Computed values

| Crystal | Symmetry | Case | Theory | Remark | Result |
|---|---|---|---|---|---|
| La4SiPTe2 | P2/m | - | r2SCAN+rVV10 | - | free-carrier plasma frequency 3.04 eV; r.m.s. Fermi speed 5.97 ×10⁵ m/s; ρ0λ product 32.0 ×10⁻¹⁶ Ω m²; minimum unscreened plasma frequency 2.78 eV; ωp,max 3.19 eV; figure of merit ρλ along the optimal transport axis 29.8 ×10⁻¹⁶ Ω m² |
| W2O3(PO4)2 | Pnma | Li_{i} defect | r2SCAN with HSE06 band edges | further charges may be stable | ZPL (h⁺ capture at q = 0) 3.15 eV; Franck–Condon shift for hole capture at charge 0 0.67 eV; avg. phonon energy (h⁺ capture at q = 0) 112 meV; Huang–Rhys factor S (lower bound, hole capture, q = 0) 6.0; classical hole capture barrier from the configuration coordinate diagram (initial charge 0) 2.29 eV; emission peak energy for radiative hole capture in charge state 0 2.48 eV |
| Rb6OSI2 | Fm-3m | - | r2SCAN+rVV10 | - | ΔEf -1.35 eV/atom |
| Hg2Cd4S3Se3 | P3m1 | - | DFT-r2SCAN | - | minimum optical phonon frequency ω_min at the Γ point (imaginary modes negative) 17.45 cm⁻¹ |
| PtZn8 | I4/mmm | - | DFT-PBEsol | - | density of states within about 0.2 eV of the Fermi energy 0.257 states/eV per atom |
| CaMg4Rh | Pmma | - | DFT-r2SCAN | - | free-carrier plasma frequency 4.24 eV; r.m.s. Fermi speed 5.29 ×10⁵ m/s; ρ0λ product 16.0 ×10⁻¹⁶ Ω m²; minimum unscreened plasma frequency 3.76 eV; ωp,max 4.54 eV; figure of merit ρλ along the optimal transport axis 14.0 ×10⁻¹⁶ Ω m² |
| hexagonal V2AlC (0001) on top of hexagonal BN (0001) | - | - | r2SCAN+rVV10 | this method failed a lab check: work of separation | interfacial work of separation 0.931 J/m2 |
| Y5O4(SeO3)2Cl3 | C2/m | - | DFT-r2SCAN | - | hole eff. mass (b direction) 0.71 m_e; a-axis hole mass mh,a 20 m_e |